Computed values

rhombohedral Ag3Bi3TiSe8 (space group R-3m) by r2SCAN+rVV10 → m* of holes parallel to the (001) plane 0.16 m₀, effective mass of holes in the c direction 0.47 m₀
rhombohedral Rb3NaU3S8 (space group R-3m) by r2SCAN+rVV10 → m* of holes parallel to the (001) plane 6.5 m₀
monoclinic Cu3Ti2Ta2O12 (space group C2/m) by r²SCAN → valence-band hole effective mass at an angle of 3° to c 1.9 m₀, effective mass of holes at 3° to the bc-plane normal 3.4 m₀, effective mass of holes in the b direction 4.6 m₀
orthorhombic Mg3ZnO4 (space group Pmmm) by r²SCAN → effective mass of holes in the b direction 0.86 m₀, effective mass of holes in the c direction 2.6 m₀, hole mass along the a-axis 4.4 m₀